Calculated properties

Mn2Pd3Cu (space group #47)
functional: DFT-r2SCAN
G-modulus: 63.7 GPa
E: 168 GPa
Poisson's ratio σ: 0.31
density: 9.57 g cm⁻³
bulk modulus: 151 GPa
universal anisotropy: 1.3